DFT results

* tetragonal Pu (plutonium) (I4/mmm): DFT (PBE) formation enthalpy 0.11 eV/atom
* GaAsP2Se6 (P21): r2SCAN meta-GGA (remark: doubtful: it includes the strain energy of another functional's geometry) formation enthalpy -0.09 eV/atom
* Ti4MoSb (Cmmm): r2SCAN meta-GGA formation enthalpy -0.22 eV/atom
* (C4H6O4)(HCl)2 (P-1): r²SCAN+D4 formation enthalpy -0.70 eV/atom